DFT results

compound	symmetry	functional	remark	result
CaCrNiP2	F222	DFT (PBEsol)	-	volume of the unit cell (Z = 4) 295.2 Å³
tetragonal HfSc3Ti4P4	I4mm	r2SCAN meta-GGA	-	volume of the unit cell (Z = 2) 393.8 Å³; volume per atom 16.41 Å³
tetragonal Rh3InAl2	P4/mmm	r2SCAN meta-GGA	-	volume of the unit cell 85.86 Å³; number of atoms in the cell 6
tetragonal ZrCrGa5	P4/mmm	r2SCAN meta-GGA	-	volume of the unit cell (7 atoms) 118.0 Å³
tetragonal GaAl2P2Sb	I-4m2	DFT (PBEsol)	-	volume of the unit cell 276.4 Å³; number of atoms in the cell 12; volume per atom 23.03 Å³
rhombohedral ErPrCo6	R3m	DFT (PBE)	-	volume of the unit cell (hexagonal axes) 1068 Å³; number of formula units Z 9; volume per atom 14.84 Å³
D023 ZrAl3	-	r2SCAN0	-	volume of the unit cell 273.4 Å³; number of atoms in the cell 16
orthorhombic BaPtInSn2	Imm2	PET-OMAD-S (machine-learned potential)	-	volume of the unit cell 263.6 Å³; number of formula units Z 2
AgZn3	I4/mmm	DFT (PBEsol)	-	volume of the unit cell (8 atoms) 115.9 Å³; volume per atom 14.49 Å³
orthorhombic YNiGe2	Cmcm	r2SCAN meta-GGA	-	volume of the unit cell (Z = 4) 281.4 Å³; volume per atom 17.59 Å³
sapphire (Al2O3)	-	DFT (PBE)	-	volume of the unit cell (hexagonal axes, 30 atoms) 262.2 Å³; volume per atom 8.739 Å³
tetragonal BeHg4Te5	I-4	MS1	-	volume of the unit cell 633.3 Å³; number of atoms in the cell 20; volume per atom 31.66 Å³
Ho5Bi3	Pnma	r2SCAN+rVV10	-	volume of the unit cell 907.2 Å³; number of formula units Z 4
rhombohedral ordered CdS0.5Se0.5	R3m	DFT-LDA	-	volume of the unit cell (hexagonal axes, 12 atoms) 311.1 Å³
orthorhombic Ti3In	Pmmn	r2SCAN meta-GGA	-	volume of the unit cell 144.1 Å³; number of atoms in the cell 8
Th4N4Se3	Amm2	r2SCAN meta-GGA	-	volume of the unit cell (22 atoms) 460.0 Å³; volume per atom 20.91 Å³
tetragonal HgCd2Zn2Se5	I-4m2	r2SCAN meta-GGA	-	volume of the unit cell 527.2 Å³; number of formula units Z 2
CaRuN3	P2/m	r2SCAN meta-GGA	-	volume of the unit cell 127.0 Å³; number of atoms in the cell 10
tetragonal Mn2FeIn	P4/mmm	HSE06 hybrid DFT	doubtful	volume of the unit cell (4 atoms) 67.97 Å³
Cs2Pt(IO3)6	R-3	r2SCAN meta-GGA	-	volume of the unit cell (hexagonal axes, Z = 3) 1386 Å³
tetragonal FeMn3Zn4	P4/mmm	PET-OMat-S (machine-learned potential)	-	volume of the unit cell (8 atoms) 106.6 Å³
tetragonal HfRh4Zn2Si	P4/mmm	PET-MAD-S 1.6 (machine-learned potential)	-	volume of the unit cell 112.0 Å³; number of atoms in the cell 8
hexagonal ScS	P63/mmc	r2SCAN meta-GGA	-	volume of the unit cell (Z = 8) 283.8 Å³
PbMgBiH	P4/nmm	SevenNet-l3i5 (machine-learned potential)	-	volume of the unit cell (Z = 2) 194.2 Å³
orthorhombic SrNi5In	Pnma	DFT (PBE)	-	volume of the unit cell 425.6 Å³; number of formula units Z 4; volume per atom 15.20 Å³
cubic PdGe	P213	SevenNet-0 (machine-learned potential)	-	volume of the unit cell 130.3 Å³; number of atoms in the cell 8; volume per atom 16.29 Å³
orthorhombic Mg3Mn4O7	Immm	DFT (PBEsol)	-	volume of the unit cell 279.2 Å³; number of formula units Z 2; volume per atom 9.971 Å³
rhombohedral NiCO3	R-3c	PET-OMat-S (machine-learned potential)	-	volume of the unit cell (hexagonal axes) 280.2 Å³; number of atoms in the cell 30
monoclinic Cu2Au6Zn	C2/m	r2SCAN meta-GGA	-	volume of the unit cell (18 atoms) 285.7 Å³
orthorhombic MgCdSe2	Pmn21	DFT (PBEsol)	-	volume of the unit cell 217.2 Å³; number of formula units Z 2
tetragonal BaSrZr2O6	P4/mmm	r2SCAN meta-GGA	-	volume of the unit cell 145.9 Å³; number of formula units Z 1
tetragonal Rb2AuBr7	I4/mmm	DFT (PBEsol)	-	volume of the unit cell (Z = 2) 692.4 Å³